## wakefieldite (CeO4V)
B3LYP results
remark: in its own antiferromagnetic order
magnetic moment: 0.00 μ_B/atom